Computed values

Calculations on H₆S₂IBr [R3m] with RPA@r²SCAN yield an alloy formation enthalpy from the R3m parent compounds H₃SBr and H₃SI of 4.903 meV/atom.